Q: What does r²SCAN+rVV10 give for AgNbRb₂Te₄ (Fddd)?
A: The Vzz(Nb) is -1.51 ×10²¹ V/m², the EFG asymmetry parameter η at the Nb site is 0.34, the abs(CQ) for Nb is 11.7 MHz, the highest Nb NQR frequency is 1.93 MHz, the Vzz(Te) is 13.4 ×10²¹ V/m² and the EFG asymmetry parameter η at the Te site is 0.51.

Task: estimate the r2SCAN meta-GGA result for Hf₂P₄ScZr (P2/m).
Answer: Vzz(Sc) -0.23 ×10²¹ V/m², EFG asymmetry parameter η at the Sc site 0.36, abs(CQ) for Sc 1.23 MHz, highest Sc NQR frequency 0.259 MHz, Vzz(Zr) -0.91 ×10²¹ V/m² and EFG asymmetry parameter η at the Zr site 0.80

Q: What does r2SCAN meta-GGA give for RbO3 (P21)?
A: The Vzz(Rb) is -1.63 ×10²¹ V/m², the EFG asymmetry parameter η at the Rb site is 0.63, the abs(CQ) for Rb is 5.25 MHz and the highest Rb NQR frequency is 2.79 MHz.

Q: What does r2SCAN meta-GGA give for RhSi₃Zr (Cmmm)?
A: The Vzz(Zr) is 2.42 ×10²¹ V/m², the EFG asymmetry parameter η at the Zr site is 0.86, the abs(CQ) for Zr is 10.3 MHz, the highest Zr NQR frequency is 2.79 MHz, the Vzz(Rh) is -3.69 ×10²¹ V/m² and the EFG asymmetry parameter η at the Rh site is 0.05.

Q: What does r2SCAN meta-GGA give for AgF₆SrY (P3̄1c)?
A: The Vzz(Ag) is 2.17 ×10²¹ V/m², the EFG asymmetry parameter η at the Ag site is 0.00, the Vzz(Sr) is 0.96 ×10²¹ V/m², the EFG asymmetry parameter η at the Sr site is 0.00, the abs(CQ) for Sr is 7.11 MHz and the highest Sr NQR frequency is 1.18 MHz.

Q: What does r2SCAN meta-GGA give for Ga₂Ir₂LaMg (P3̄m1)?
A: The Vzz(La) is -10.8 ×10²¹ V/m², the EFG asymmetry parameter η at the La site is 0.00, the abs(CQ) for La is 53.9 MHz, the highest La NQR frequency is 11.6 MHz, the Vzz(Mg) is 0.51 ×10²¹ V/m² and the EFG asymmetry parameter η at the Mg site is 0.00.

Task: estimate the r2SCAN meta-GGA result for Au₂In₂Rb (C2/m).
Answer: Vzz(Rb) -4.42 ×10²¹ V/m², EFG asymmetry parameter η at the Rb site 0.56, abs(CQ) for Rb 14.3 MHz, highest Rb NQR frequency 7.50 MHz, Vzz(In) -4.48 ×10²¹ V/m² and EFG asymmetry parameter η at the In site 0.50

Q: What does r²SCAN+rVV10 give for AgLiTe₃Th (Cmcm)?
A: The Vzz(Li) is 0.064 ×10²¹ V/m², the EFG asymmetry parameter η at the Li site is 0.22, the abs(CQ) for Li is 0.062 MHz, the highest Li NQR frequency is 0.031 MHz, the Vzz(Ag) is -0.37 ×10²¹ V/m² and the EFG asymmetry parameter η at the Ag site is 0.73.